ScAlSi (P-62m) by r2SCAN → R at λ = 450 nm 54 %, R at λ = 550 nm 56 %, R at λ = 633 nm 57 %, R at λ = 650 nm 56 %
Mg4VO5 (I4/m) by HSE06 → calculated band gap 3.24 eV
orthorhombic MgCa2Se3 (Immm) by r2SCAN → square root of the a-axis mean-square displacement of Ca at 298 K 0.095 Å, rms displacement of Ca along the b axis at 298 K 0.095 Å, u_rms,∥c(Ca, 298 K) 0.097 Å, square root of the a-axis mean-square displacement of Mg at 298 K 0.112 Å, rms displacement of Mg along the b axis at 298 K 0.179 Å, u_rms,∥c(Mg, 298 K) 0.110 Å
monoclinic NpNiRbS4 (P21/m) by r2SCAN → average Bader charge of Rb 0.84 e, average Bader charge of Ni 0.62 e, average Bader charge of Np 2.02 e, average Bader charge of S -0.87 e
ZnGa2SnO6 (R3), +1% uniaxial strain along [11-20] by LMBJ → calculated direct gap E_g,dir 3.903 eV
CaYb(CN2)Br2 (Cm) by r²SCAN shifted to the HSE06 gap + SOC → calculated onset energy in excess of the band gap E_g 0.04 eV, photon energy hν at the 10 per micron onset of direct absorption 2.76 eV, optical absorption coefficient for vertical transitions at a wavelength of 589 nm 0.00 per μm, theoretical maximum power conversion efficiency of a 0.5 μm thick solar cell from direct absorption 9.2 %
orthorhombic TiNi (010) surface (Pnma), 4.1 Å film by HSE06 → density of states N(E) averaged over approximately E_F ± 0.2 eV 0.669 states/eV per atom
LaRhCuGa2 (I-4m2) by r2SCAN → minimum copper–gallium bond distance d_min 2.46 Å, minimum rhodium–gallium bond distance d_min 2.46 Å, minimum lanthanum–rhodium bond distance d_min 3.31 Å
tetragonal OsCs4O4 (I4/m) by r2SCAN → effective mass of electrons 18.00 mₑ
Au4Al (P213), (001) surface, 10.4 Å film by r2SCAN → γ_surf 1.00 J m-2
low-temperature tetragonal NiLa2O4 by r²SCAN+U → La 5d electron count per atom (filled states) 1.2, occupied La 5d band center relative to the valence band maximum -3.21 eV, La 4f electron count per atom (filled states) 0.2, occupied La 4f band center relative to the valence band maximum -2.34 eV, Ni 3d electron count per atom (filled states) 8.2, occupied Ni 3d band center relative to the valence band maximum -2.80 eV
tetragonal AlK2F5 (P4/mmm) by r2SCAN → average Bader charge of K 0.91 e, average Bader charge of Al 2.63 e, average Bader charge of F -0.89 e